DFT results

Q: What does r²SCAN give for calcium gold arsenide (CaAu4As) [F-43m, cubic]?
A: The cell volume V (24 atoms) is 483.6 Å³.